With r2SCAN, we obtain for interstitial H at the TiSi(111)/Si(001) interface (1.12 × 10¹⁴ atoms per square centimeter) (remark: an idealized interface; this method failed its lab check) an energy relative to the main interface site (as an interstitial, in the interior of Si) of 1.99 eV, an energy relative to the main interface site (as an interstitial, in the interface) of 0.00 eV and an energy relative to the main interface site (as an interstitial, in the interior of TiSi) of 0.52 eV.
Calculations on Ge substituting for Si at the CoSi$_{2}$(001)/Si(001) interface with a half monolayer of Co (1.69 × 10¹⁴ atoms per square centimeter) with r2SCAN (remark: the contact is strongly strained; an idealized interface; this method failed its lab check) yield an energy relative to the main interface site (in place of Si, in the interior of Si) of 0.02 eV, an energy relative to the main interface site (in place of Si, in the seventh atomic layer of Si) of 0.01 eV, an energy relative to the main interface site (in place of Si, in the third atomic layer of Si) of 0.00 eV, an energy relative to the main interface site (in place of Si, in the second atomic layer of Si) of 0.01 eV, an energy relative to the main interface site (in place of Si, in the first atomic layer of Si) of 0.02 eV and an energy relative to the main interface site (in place of Si, in the interior of CoSi2) of 0.68 eV.